r2SCAN meta-GGA predicts that ZrAu₂Ga [Fm3̄m] has a conventional cell volume of 290.3 Å³ and a number of formula units Z of 4.

r2SCAN meta-GGA gives Li₂PbTeO₆ [R3] a conventional cell volume (hexagonal axes, Z = 3) of 327.3 Å³ and a volume per atom of 10.91 Å³.

PBE+D3 predicts that alpha-KNO₃ [Pnma] has a conventional cell volume (20 atoms) of 320.2 Å³.

DFT (PBEsol) gives Sc₂InN₃ [P3̄m1] a conventional cell volume (6 atoms) of 70.38 Å³.

r2SCAN meta-GGA gives Co₈Si [I4/mmm] a conventional cell volume (Z = 2) of 195.3 Å³.

DFT (PBE) predicts that pyrite-type IrSe₂ has a conventional cell volume (12 atoms) of 226.5 Å³.

r2SCAN meta-GGA predicts that Sr₂Au₄Zn₃In [P4̄m2] has a conventional cell volume of 221.8 Å³ and a number of atoms in the cell of 10.

r²SCAN+U gives MoO₃ [P2₁] a conventional cell volume (Z = 6) of 360.5 Å³ and a volume per atom of 15.02 Å³.

r2SCAN meta-GGA gives Ga₄NP₂As [P3m1] a conventional cell volume of 148.4 Å³ and a number of formula units Z of 1.

r2SCAN meta-GGA predicts that Sc₆GeP₂Te₃ [C2/m] has a conventional cell volume of 537.4 Å³ and a number of formula units Z of 2.

DFT (PBEsol) predicts that MgHgZnTe₃ [C222₁] has a conventional cell volume (Z = 4) of 764.5 Å³.

r²SCAN+rVV10 predicts that GdI2 [P63/mmc] has a conventional cell volume of 218.6 Å³ and a number of formula units Z of 2.